Calculated properties

| Formula | Symmetry | System | Theory | Remark | Cleaving energy [J/m2] |
|---|---|---|---|---|---|
| rhombohedral graphite (C) | #166 | nanosheet, 3-layer stack | PET-OMAD-S (machine-learned potential) | doubtful: it includes the strain energy of another functional's geometry | -0.04 |
| Cd₂AsI | #156 | nanosheet, 3-layer stack | DFT-LDA | - | 0.20 |
| GeSSe | #156 | nanosheet, 2-layer stack | PBE+D3(BJ) | - | 0.38 |
| Janus SnSSe | #156 | nanosheet, 4-layer stack | SevenNet-l3i5+D3(BJ) (machine-learned potential) | - | 0.34 |
| 4H-SnS₂ | - | nanosheet, 2-layer stack | PBE+D3(BJ) | - | 0.33 |
| Li₃AlGa₂S₆ | #5 | nanosheet, 3-layer stack | r²SCAN+D3(BJ)-ATM | - | 0.25 |
| MoSSe | #8 | nanosheet, 1-layer | PET-OMAD-S+D3(BJ) (machine-learned potential) | - | 0.86 |
| BN | #187 | nanosheet, 2-layer stack | rev-vdW-DF2 | - | 0.40 |
| HfSeTe | #156 | nanosheet, 3-layer stack | PBE+D3(BJ) | - | 0.48 |
| CrOCl | #59 | nanosheet, 2-layer stack | rVV10 | - | 0.30 |
| BiSb₃Se₄Te₂ | #6 | nanosheet, 1-layer | PBE+D3(BJ) | - | 0.41 |
| alpha-SnO | - | nanosheet, 5-layer stack | optB88-vdW | - | 0.48 |
| BiInI₂Br₄ | #1 | nanosheet, 3-layer stack | rVV10 | - | 0.25 |
| Ga2TeSe | R3m | sheet, 2 layers | DFT-LDA | - | 0.17 |
| orthorhombic SnSe | #62 | nanosheet, 4-layer stack | rev-vdW-DF2 | doubtful | 0.46 |
| Nb₂S₅ | #59 | nanosheet, 2-layer stack | r²SCAN+D3(BJ) | - | 0.27 |
| GeBi₂SeTe₃ | #160 | nanosheet, 1-layer | vdW-DF-C09 | - | 0.49 |
| TiS2 | P-3m1 | sheet, 1 layer | DFT-LDA | - | 0.37 |
| HfSSe | P3m1 | sheet, 2 layers | PBE+D3(BJ) | - | 0.43 |
| BiAlS3 | P3m1 | sheet, 1 layer | PBE+D3(BJ) | - | 0.34 |
| NbWS₂Te₂ | #8 | nanosheet, 2-layer stack | r²SCAN+D3(BJ) | - | 0.55 |
| 2H-WSSe | #186 | nanosheet, 2-layer stack | vdW-DF-cx | - | 0.45 |
| SbGaSe₂Te | #160 | nanosheet, 2-layer stack | MACE-MPA-0 (machine-learned potential) | doubtful: it includes the strain energy of another functional's geometry | -0.01 |
| BiSbI6 | R3 | sheet, 3 layers | MACE-MPA-0+D3(BJ) (machine-learned potential) | - | 0.21 |
| ordered GeS₀.₅Se₀.₅ | #26 | nanosheet, 2-layer stack | rev-vdW-DF2 | - | 0.51 |
| orthorhombic GeS | Pnma | sheet, 2 layers | DFT-LDA | doubtful | 0.55 |
| GeSb₂Te₄ | #160 | nanosheet, 1-layer | rev-vdW-DF2 | - | 0.39 |
| Sn2S3Se | P21/m | sheet, 1 layer | r²SCAN+D3(BJ) | - | 0.28 |
| W₂MoS₆ | #8 | nanosheet, 2-layer stack | r²SCAN+D3(BJ) | - | 0.47 |
| InGaSSe | #160 | nanosheet, 2-layer stack | PET-OMAD-S+D3(BJ) (machine-learned potential) | - | 0.50 |
| β-GaSe | - | nanosheet, 2-layer stack | r²SCAN+D3(BJ) | - | 0.26 |
| Ga₆TeSe₅ | #8 | nanosheet, 2-layer stack | SevenNet-l3i5+D3(BJ) (machine-learned potential) | - | 0.30 |